Q: What does SCAN give for gamma-titanium aluminide?
A: The unit cell volume (2 atoms) is 32.28 Å³.

Task: estimate the r2SCAN+rVV10 result for La6C2N [C2/m].
Answer: conventional cell volume 485.3 Å³, number of formula units Z 2 and volume per atom 26.96 Å³

Task: estimate the r2SCAN result for TiPt2Be [P63/mmc].
Answer: unit cell volume 115.8 Å³ and number of formula units Z 2

Q: What does r2SCAN give for Ba3Ag3Au2 [P-62m]?
A: The cell volume V (8 atoms) is 256.2 Å³.